First-principles data

r²SCAN+rVV10 gives SbSCl9 (C2/m) a field gradient Vzz (S) of -16.5 ×10²¹ V/m², a field gradient's asymmetry (S) of 0.00, a quadrupole coupling size (S) of 27.7 MHz and a highest NQR line (S) of 13.8 MHz.
r²SCAN+U predicts that Fe4Sm2Ba2O11 (Cmmm) has a field gradient Vzz (Ba) of 7.56 ×10²¹ V/m², a field gradient's asymmetry (Ba) of 0.82, a quadrupole coupling size (Ba) of 43.2 MHz and a highest NQR line (Ba) of 23.9 MHz.
r2SCAN gives SrLi2SiS4 (I-42m) a field gradient Vzz (Li) of 0.188 ×10²¹ V/m², a field gradient's asymmetry (Li) of 0.00, a quadrupole coupling size (Li) of 0.181 MHz, a highest NQR line (Li) of 0.091 MHz, a field gradient Vzz (Sr) of -1.06 ×10²¹ V/m² and a field gradient's asymmetry (Sr) of 0.00.
r2SCAN gives Pt8LaSrB2 (P6/mmm) a field gradient Vzz (Sr) of 9.93 ×10²¹ V/m², a field gradient's asymmetry (Sr) of 0.00, a quadrupole coupling size (Sr) of 73.2 MHz, a highest NQR line (Sr) of 12.2 MHz, a field gradient Vzz (La) of 16.5 ×10²¹ V/m² and a field gradient's asymmetry (La) of 0.00.
r2SCAN gives TiZrCa2As4 (P2/m) a field gradient Vzz (Zr) of -2.39 ×10²¹ V/m², a field gradient's asymmetry (Zr) of 0.16, a quadrupole coupling size (Zr) of 10.2 MHz, a highest NQR line (Zr) of 3.04 MHz, a field gradient Vzz (Ti) of -1.24 ×10²¹ V/m² and a field gradient's asymmetry (Ti) of 0.03.
r2SCAN gives Au3Ca2Sb (Pmm2) a field gradient Vzz (Sb) of -15.1 ×10²¹ V/m², a field gradient's asymmetry (Sb) of 0.96, a quadrupole coupling size (Sb) of 198 MHz and a highest NQR line (Sb) of 52.7 MHz.
r²SCAN+U+rVV10 predicts that Fe2CdRbBr8 (C2/m) has a field gradient Vzz (Rb) of -3.70 ×10²¹ V/m², a field gradient's asymmetry (Rb) of 0.61, a quadrupole coupling size (Rb) of 12.0 MHz, a highest NQR line (Rb) of 6.33 MHz, a field gradient Vzz (Cd) of -1.71 ×10²¹ V/m² and a field gradient's asymmetry (Cd) of 0.02.
r²SCAN+rVV10 predicts that BiSnAs (C2/m) has a field gradient Vzz (As) of 3.91 ×10²¹ V/m², a field gradient's asymmetry (As) of 0.55, a quadrupole coupling size (As) of 29.4 MHz and a highest NQR line (As) of 15.4 MHz.
r2SCAN gives RhFeZrSc (P4mm) a field gradient Vzz (Sc) of -0.81 ×10²¹ V/m², a field gradient's asymmetry (Sc) of 0.14, a quadrupole coupling size (Sc) of 4.29 MHz, a highest NQR line (Sc) of 0.918 MHz, a field gradient Vzz (Zr) of 0.40 ×10²¹ V/m² and a field gradient's asymmetry (Zr) of 0.67.
r2SCAN predicts that CuIrLaCa (Amm2) has a field gradient Vzz (Cu) of -6.65 ×10²¹ V/m², a field gradient's asymmetry (Cu) of 0.36, a quadrupole coupling size (Cu) of 35.4 MHz and a highest NQR line (Cu) of 18.1 MHz.
r2SCAN gives Au5RhMg6 (Cmmm) a field gradient Vzz (Rh) of 0.74 ×10²¹ V/m².
r²SCAN+rVV10 predicts that Sn2InYBr8 (P2/m) has a field gradient Vzz (Y) of -0.88 ×10²¹ V/m², a field gradient's asymmetry (Y) of 0.45, a field gradient Vzz (In) of -2.29 ×10²¹ V/m², a field gradient's asymmetry (In) of 0.28, a quadrupole coupling size (In) of 42.7 MHz and a highest NQR line (In) of 7.07 MHz.
r2SCAN predicts that Ga6NbZr (P4/mmm) has a field gradient Vzz (Zr) of -0.46 ×10²¹ V/m², a field gradient's asymmetry (Zr) of 0.00, a quadrupole coupling size (Zr) of 1.98 MHz, a highest NQR line (Zr) of 0.593 MHz, a field gradient Vzz (Nb) of -6.85 ×10²¹ V/m² and a field gradient's asymmetry (Nb) of 0.00.
r2SCAN predicts that HgRb2O2 (I4/mmm) has a field gradient Vzz (Rb) of 5.31 ×10²¹ V/m², a field gradient's asymmetry (Rb) of 0.00, a quadrupole coupling size (Rb) of 17.2 MHz, a highest NQR line (Rb) of 8.58 MHz, a field gradient Vzz (O) of 14.1 ×10²¹ V/m² and a field gradient's asymmetry (O) of 0.00.
r²SCAN+rVV10 predicts that BiCaRbBr6 (P312) has a field gradient Vzz (Br) of 19.4 ×10²¹ V/m², a field gradient's asymmetry (Br) of 0.44, a quadrupole coupling size (Br) of 145 MHz and a highest NQR line (Br) of 74.6 MHz.
r2SCAN predicts that clerite (MnSb2S4) has a field gradient Vzz (Mn) of 1.13 ×10²¹ V/m², a field gradient's asymmetry (Mn) of 0.27, a quadrupole coupling size (Mn) of 9.02 MHz and a highest NQR line (Mn) of 2.67 MHz.
r²SCAN+rVV10 predicts that In3ScY2Te6 (C2/m) has a field gradient Vzz (Y) of -0.45 ×10²¹ V/m², a field gradient's asymmetry (Y) of 0.63, a field gradient Vzz (Sc) of -0.67 ×10²¹ V/m², a field gradient's asymmetry (Sc) of 0.69, a quadrupole coupling size (Sc) of 3.55 MHz and a highest NQR line (Sc) of 0.723 MHz.
r2SCAN gives Ga2InSr4 (R-3m) a field gradient Vzz (In) of -0.66 ×10²¹ V/m², a field gradient's asymmetry (In) of 0.00, a quadrupole coupling size (In) of 12.4 MHz, a highest NQR line (In) of 2.07 MHz, a field gradient Vzz (Ga) of -0.77 ×10²¹ V/m² and a field gradient's asymmetry (Ga) of 0.00.
r²SCAN+U+rVV10 predicts that NiFr2O2 (I4/mmm) has a field gradient Vzz (Fr) of 15.7 ×10²¹ V/m², a field gradient's asymmetry (Fr) of 0.01, a field gradient Vzz (Ni) of 0.28 ×10²¹ V/m², a field gradient's asymmetry (Ni) of 0.01, a quadrupole coupling size (Ni) of 1.09 MHz and a highest NQR line (Ni) of 0.547 MHz.
r²SCAN+U+rVV10 predicts that Rb2MnCl4 (I4/mmm) has a field gradient Vzz (Rb) of -1.11 ×10²¹ V/m², a field gradient's asymmetry (Rb) of 0.00, a quadrupole coupling size (Rb) of 3.58 MHz, a highest NQR line (Rb) of 1.79 MHz, a field gradient Vzz (Mn) of -1.26 ×10²¹ V/m² and a field gradient's asymmetry (Mn) of 0.00.
r2SCAN gives Zn6AgCu (P4/mmm) a field gradient Vzz (Cu) of 0.28 ×10²¹ V/m², a field gradient's asymmetry (Cu) of 0.00, a quadrupole coupling size (Cu) of 1.48 MHz, a highest NQR line (Cu) of 0.738 MHz, a field gradient Vzz (Ag) of 0.50 ×10²¹ V/m² and a field gradient's asymmetry (Ag) of 0.00.
r²SCAN+rVV10 predicts that BaMgAs2 (Fmm2) has a field gradient Vzz (Ba) of -1.91 ×10²¹ V/m², a field gradient's asymmetry (Ba) of 0.19, a quadrupole coupling size (Ba) of 10.9 MHz, a highest NQR line (Ba) of 5.50 MHz and a field gradient Vzz (Mg) of 0.21 ×10²¹ V/m².
r2SCAN gives Sc2ZrCo4Ge4 (Immm) a field gradient Vzz (Sc) of 1.06 ×10²¹ V/m², a field gradient's asymmetry (Sc) of 0.86, a quadrupole coupling size (Sc) of 5.61 MHz, a highest NQR line (Sc) of 1.11 MHz, a field gradient Vzz (Zr) of -1.58 ×10²¹ V/m² and a field gradient's asymmetry (Zr) of 0.57.
r2SCAN gives TaTiLaGe2 (I-4m2) a field gradient Vzz (Ge) of 9.96 ×10²¹ V/m², a field gradient's asymmetry (Ge) of 0.10, a quadrupole coupling size (Ge) of 47.2 MHz and a highest NQR line (Ge) of 7.86 MHz.